DFT results

HSE06 run on non-crystalline Zr18.18Al18.18O63.64 (at.%), fluorine at the oxygen position, mean of the individual site values, EF at the valence band top, Δμ = 0 relative to the F2 and O2 molecules (remark: this method failed its lab check; a learned potential made the glass; the carrier often lies away from the defect) finished: formation energy (charge 0) = 1.03 eV, formation energy (charge -1) = 5.84 eV